{"formula": "ScTa3N4", "sg": "P63/mmc", "xc": "DFT-PBE", "density [g cm⁻³]": 12.29, "cohesion energy [eV atom⁻¹]": 7.58, "DOS(EF) [per eV per atom]": 0.02}
{"formula": "CdH6IrK", "sg": "F-43m", "xc": "vdW-DF3-opt2", "density [g cm⁻³]": 6.12, "energy relative to competing phases [meV/atom]": 41}
{"formula": "KO2Sc", "sg": "R-3m", "xc": "DFT-r2SCAN", "large-polaron mass m_pol (electrons) [mₑ]": 1.420, "Fröhlich polaron coupling constant αe of conduction-band electrons": 2.70, "Eb of the large electron polaron [meV]": 200.6, "Fröhlich polaron coupling constant αh of valence-band holes": 3.67, "binding energy of the large hole polaron [meV]": 272.3}
{"formula": "KAgTa2O6", "sg": "P4/mmm", "case": "2 + 2 superlattice", "xc": "DFT-PBEsol", "mean atomic volume [Å^3/atom]": 12.5}